Calculated properties

Within r²SCAN+rVV10, NaTl4Np3S8 (R-3m) is found to have a conventional cell volume (hexagonal axes) of 1260 Å³ and a number of formula units Z of 3.

hexagonal CSi (P-6m2, no. 187) was studied in DFT-PBE, where its conventional cell volume equals 18.27 Å³, its number of atoms in the cell equals 2 and its volume per atom equals 9.136 Å³.

CuGa2Al (P21/m) was studied in DFT-r2SCAN, where its conventional cell volume equals 125.2 Å³ and its number of atoms in the cell equals 8.

hexagonal NbS4Se4TiW2 (P-6m2, no. 187) was studied in r²SCAN+rVV10, where its conventional cell volume equals 240.3 Å³ and its number of formula units Z equals 1.

orthorhombic Cu6TiY (Pmm2, no. 25) was studied in HSE12s, where its conventional cell volume (Z = 1) equals 119.1 Å³.

Within r²SCANh, triclinic Ba8O47Pt8SeTe8 (P1, no. 1) is found to have a conventional cell volume (Z = 1) of 1119 Å³.

Within DFT-r2SCAN, rhombohedral AlB4N5 (R3m, no. 160) is found to have a conventional cell volume (hexagonal axes) of 203.1 Å³ and a number of atoms in the cell of 30.

Na2CeTbSe4 (P2/m) was studied in r²SCAN+rVV10, where its conventional cell volume (8 atoms) equals 210.6 Å³.

Within r²SCAN+rVV10, rhombohedral GeSb3Se6 (R3, no. 146) is found to have a conventional cell volume (hexagonal axes, Z = 3) of 900.3 Å³.

tetragonal B2Mn2Y (I4/mmm, no. 139) was studied in SCAN+rVV10 (remark: doubtful), where its conventional cell volume (10 atoms) equals 126.0 Å³.

Within DFT-PBEsol, orthorhombic Mo2TaW (Immm, no. 71) is found to have a conventional cell volume of 127.4 Å³, a number of formula units Z of 2 and a volume per atom of 15.92 Å³.

Within DFT-PBE, orthorhombic Hf3NbO8 (Amm2, no. 38) is found to have a conventional cell volume (Z = 2) of 270.3 Å³ and a volume per atom of 11.26 Å³.

tetragonal CoMnPd6 (P4/mmm, no. 123) was studied in DFT-PBEsol, where its conventional cell volume equals 112.2 Å³ and its number of atoms in the cell equals 8.

Within DFT-r2SCAN, cubic Cs2F6Ni (Fm-3m, no. 225) is found to have a conventional cell volume of 703.8 Å³, a number of formula units Z of 4 and a volume per atom of 19.55 Å³.

Within DFT (LDA), monoclinic Cu4Ga3InO8 (C2/m, no. 12) is found to have a conventional cell volume of 358.0 Å³ and a number of atoms in the cell of 32.

Within DFT-r2SCAN, trigonal CrO6SrTe (P312, no. 149) is found to have a conventional cell volume of 122.4 Å³, a number of atoms in the cell of 9 and a volume per atom of 13.60 Å³.

orthorhombic Al3As2GaP2 (Pmm2, no. 25) was studied in DFT-PBEsol, where its conventional cell volume (8 atoms) equals 172.7 Å³.

NbGe5 (P-1) was studied in DFT-r2SCAN, where its conventional cell volume (Z = 12) equals 1426 Å³.

Within optPBE-vdW, orthorhombic O3Te (Pnnm, no. 58) is found to have a conventional cell volume (Z = 4) of 198.2 Å³.

Within DFT-r2SCAN, CaMg4Pd15 (P4/mmm) is found to have a conventional cell volume (Z = 1) of 311.4 Å³ and a volume per atom of 15.57 Å³.

Within r²SCANh, triclinic Bi2O48Sr16Ti11Zr3 (P1, no. 1) is found to have a conventional cell volume of 1021 Å³, a number of formula units Z of 1 and a volume per atom of 12.76 Å³.

Within DFT-PBE, tetragonal As2FeNiRb (I-4m2, no. 119) is found to have a conventional cell volume (10 atoms) of 211.0 Å³.

Within DFT-PBEsol, LiHg2TlSe3S (Cm) is found to have a conventional cell volume of 429.5 Å³ and a number of formula units Z of 2.

rhombohedral PTe2V2 (R-3m, no. 166) was studied in r²SCAN+rVV10, where its conventional cell volume (hexagonal axes, Z = 3) equals 319.6 Å³.